DFT results

crystal; symmetry; theory; elastic constant C44 [GPa]; Voigt-Reuss-Hill Poisson ratio ν_VRH; longitudinal acoustic velocity (polycrystalline average) [km s⁻¹]; polycrystalline shear wave velocity [km s⁻¹]; ΘD (elastic) [K]
TiTa2CN2; P-3m1; PET-OMAD-S (machine-learned potential); 192.1; 0.290; 6.320; 3.436; 524.6